Calculated properties

Formula, Symmetry, Method, Lowest q = 0 optical phonon frequency ν_opt (minus sign if imaginary) [cm⁻¹], Orientation-averaged linear thermal expansion coefficient αL(300 K) [10⁻⁶/K], Heat-capacity-weighted average of the mode Grüneisen parameters at 300 K, Constant-pressure heat capacity at 300 K [J/(mol K)], Entropy at 298.15 K [J/(mol K)]
ZrNiSi2, P4/nmm, DFT (r2SCAN), 147.8, 8.983, 1.538, 91.24, 100.40